We ran AMSET without the carriers' screening of phonons (r2SCAN's bands fitted to HSE06's, with spin-orbit coupling) on SrPb4Se5 (space group I4/mmm, No. 139) (temperature: 600, bands: hse06, carriers: electrons, doping: 19) and found that its n-type Seebeck coefficient S (10¹⁹ cm⁻³, 600 K, AMSET) is -252 uV/K, its maximum n-type power factor at 600 K (AMSET) is 9.8 μW/(cm K²), its AMSET-calculated best-axis power factor (PF) at 600 K, maximized over electron concentration is 13.5 μW/(cm K²), its AMSET n-type PF_best/PF_worst at 600 K and the optimal doping for the best axis is 5.3 and its peak n-type ZT at 600 K with an assumed lattice thermal conductivity is 0.45. When ordered Hg0.75Zn0.25S (space group I-42m, No. 121) (temperature: 600, bands: hse06, carriers: electrons, doping: 19) is calculated with AMSET without the carriers' screening of phonons (r2SCAN's bands fitted to HSE06's, with spin-orbit coupling), the n-type Seebeck coefficient S (10¹⁹ cm⁻³, 600 K, AMSET) is -129 uV/K, the maximum n-type power factor at 600 K (AMSET) is 3.0 μW/(cm K²), the AMSET-calculated best-axis power factor (PF) at 600 K, maximized over electron concentration is 3.1 μW/(cm K²), the AMSET n-type PF_best/PF_worst at 600 K and the optimal doping for the best axis is 1.1 and the peak n-type ZT at 600 K with an assumed lattice thermal conductivity is 0.16. We ran AMSET without the carriers' screening of phonons (r2SCAN's bands fitted to HSE06's, with spin-orbit coupling) on Pb4MgSe5 (space group I4, No. 79) (temperature: 600, bands: hse06, carriers: electrons, doping: 19) and found that its n-type Seebeck coefficient S (10¹⁹ cm⁻³, 600 K, AMSET) is -304 uV/K, its maximum n-type power factor at 600 K (AMSET) is 13.1 μW/(cm K²), its AMSET-calculated best-axis power factor (PF) at 600 K, maximized over electron concentration is 19.1 μW/(cm K²), its AMSET n-type PF_best/PF_worst at 600 K and the optimal doping for the best axis is 1.9 and its peak n-type ZT at 600 K with an assumed lattice thermal conductivity is 0.55.